Simulation summary

La4GePSe2 (P2/m) by r2SCAN+rVV10 → mean interband ε2 from 800 to 2500 nm 3.6
TiAl (titanium monoaluminide) (Cmcm) by DFT-r2SCAN → mean interband ε2 from 800 to 2500 nm 26